[r²SCAN] Heusler Ru2MnGe (remark: in its own antiferromagnetic order): total spin moment = 0.00 μB/formula unit
[r2SCAN+U] MnTi3Sn2(PO4)6 (space group R3): total magnetic moment per formula unit = 5.00 μB
[r2SCAN+D4] BiSb2Te3 (space group P-3m1): total spin moment = 0.00 μB/formula unit
[r2SCAN+U] Tl2V3O8 (space group P4bm) (remark: the magnetic order is undecided): total magnetic moment per formula unit = 1.00 μB
[PBE0] LiMgBO3 (lithium magnesium borate) (space group C2/c): magnetic moment per formula unit = 0.00 μB
[r2SCAN+rVV10] C10H14F6N2O4V2 (space group P-1): total magnetic moment = 1.00 μB per formula unit
[GGA-PBEsol] VGeO4 (space group Cmmm) (remark: other calculations of this phase find no net moment): net moment per formula unit = 0.95 μB
[r²SCAN] orthorhombic I titanium dioxide: net moment per formula unit = 0.00 μB
[r²SCAN] K3OsTa2O6(BO3)2 (space group Ima2): total magnetic moment per formula unit = 0.00 μB
[r2SCAN+rVV10] MnPt3Se7 (space group P-3): total spin moment = 0.00 μB/formula unit
[optPBE-vdW] EuCo4P3 (space group P4/mmm) (remark: another spin order may be lower): magnetic moment per formula unit = 6.81 μB
[r2SCAN+rVV10] Al3BC3 (space group P63/mmc): magnetic moment = 0.00 μB per formula unit